First-principles data

orthorhombic CrRuP [Pnma], at a pressure of 7.5 GPa; r2SCAN meta-GGA; longest distance from P to its first shell of neighbours: 2.638 Å; change in volume: -3.639 %
orthorhombic In<sub>3</sub>AlP<sub>2</sub>Sb<sub>2</sub> [Amm2], -1% [100] uniaxial strain; r2SCAN meta-GGA; longest distance from P to its first shell of neighbours: 2.608 Å; mean transverse strain: 0.266 %